First-principles data

Calculations on IrCu2Zn5 (space group I4/mmm) with r²SCAN yield a unscreened plasma energy of free electrons of 6.69 eV, a least unscreened plasma energy over polarisations of 5.12 eV, a lowest plasmon of 14.60 eV, a plasmonic quality −ε1/ε2 at 633 nm of 0.72, a sunlight absorbed by an opaque piece of 31 % and a daylight through a 10 nm film of 34 %.
With r²SCAN, we obtain for Ag4Ca2InSn3 (space group P-4m2) a unscreened plasma energy of free electrons of 4.99 eV, a least unscreened plasma energy over polarisations of 4.16 eV, a lowest plasmon of 11.18 eV, a plasmonic quality −ε1/ε2 at 633 nm of 0.67, a sunlight absorbed by an opaque piece of 36 % and a daylight through a 10 nm film of 39 %.
Calculations on ordered Sr0.75Ca0.25Mg2 (space group R3m) with r²SCAN yield a unscreened plasma energy of free electrons of 4.24 eV, a lowest plasmon of 9.62 eV, a plasmonic quality −ε1/ε2 at 633 nm of 2.4, a sunlight absorbed by an opaque piece of 23 %, a daylight through a 10 nm film of 53 % and a width of hyperbolic range of 0.00 eV.
With r²SCAN, we obtain for CInNb3 (space group Cmcm) a unscreened plasma energy of free electrons of 3.28 eV, a least unscreened plasma energy over polarisations of 2.75 eV, a lowest plasmon of 18.61 eV, a sunlight absorbed by an opaque piece of 45 %, a daylight through a 10 nm film of 23 % and a width of hyperbolic range of 0.00 eV.